First-principles data

formula & space group & theory & remark & result \\
\hline
Ag3NaSe4Si & P-43m, no. 215 & GGA-PBEsol & - & unit cell volume 256.7 Å³; number of formula units Z 1 \\
N2Pb4Se & Cmcm, no. 63 & PET-OMat-S (machine-learned potential) & - & unit cell volume (28 atoms) 651.2 Å³ \\
Al2BiLaO6 & P4/nbm, no. 125 & LDA & - & unit cell volume (20 atoms) 209.5 Å³ \\
Ca2Cd6GeSi & P4mm, no. 99 & PET-MAD-S 1.6 (machine-learned potential) & - & unit cell volume 233.0 Å³; number of formula units Z 1; volume per atom 23.30 Å³ \\
CuMnTe3 & P-1, no. 2 & r2SCAN+rVV10 & - & unit cell volume (Z = 4) 519.6 Å³; volume per atom 25.98 Å³ \\
NaO4V2 & C2/c, no. 15 & r2SCAN+U & - & unit cell volume 332.6 Å³; number of formula units Z 4 \\
In2Pt & Fm-3m, no. 225 & revTPSS & - & unit cell volume 257.5 Å³; number of formula units Z 4 \\
K3InBr4 & Pm-3m & r²SCAN & - & unit cell volume (Z = 1) 288.7 Å³ \\
CKPTi2 & P4mm, no. 99 & MACE-MPA-0 (machine-learned potential) & - & unit cell volume (Z = 1) 107.5 Å³; volume per atom 21.50 Å³ \\
Ga7Sn8Ti20 & Pmma, no. 51 & r²SCAN & - & unit cell volume (70 atoms) 1231 Å³ \\
Ga3K2Te4 & R-3m, no. 166 & r2SCAN+rVV10 & - & unit cell volume (hexagonal axes, 54 atoms) 1822 Å³ \\
GeIrSiTi & Cmmm, no. 65 & r²SCAN & - & unit cell volume (Z = 4) 230.8 Å³ \\
LaTa3O6 & P63/mcm & r²SCAN & - & unit cell volume 271.2 Å³; number of formula units Z 2 \\
HfRh4Sc2Y & R-3m, no. 166 & r²SCAN & - & unit cell volume (hexagonal axes) 423.1 Å³; number of formula units Z 3 \\
MoN2W & Pmm2, no. 25 & r²SCAN & - & unit cell volume 40.79 Å³; number of formula units Z 1 \\
CrHfIr6 & P4/mmm, no. 123 & r²SCAN & doubtful & unit cell volume (8 atoms) 116.8 Å³; volume per atom 14.60 Å³ \\
S4TiZr & P-3m1, no. 164 & LDA & - & unit cell volume 114.5 Å³; number of formula units Z 1 \\
MgGa2Se4 & P-42m & GGA-PBEsol & - & unit cell volume 174.8 Å³; number of formula units Z 1 \\
Ag2CuO12P4 & C2/c, no. 15 & r²SCAN & - & unit cell volume 973.6 Å³; number of atoms in the cell 76 \\
FeHf2Sn2Zr4 & Amm2, no. 38 & MS-PBEl & - & unit cell volume 377.6 Å³; number of formula units Z 2; volume per atom 20.98 Å³ \\
HfN2VZr & R3m, no. 160 & r2SCAN+SOC & - & unit cell volume (hexagonal axes) 189.2 Å³; number of formula units Z 3; volume per atom 12.62 Å³ \\
Al2TiV & I4/mmm, no. 139 & r²SCAN & - & unit cell volume (Z = 2) 122.4 Å³; volume per atom 15.30 Å³ \\
Ba2Ge2NRu2 & C2/m, no. 12 & r²SCAN & - & unit cell volume 315.4 Å³; number of atoms in the cell 14 \\
InTeTl & P-3m1, no. 164 & GGA-PBEsol & - & unit cell volume 190.4 Å³; number of atoms in the cell 6 \\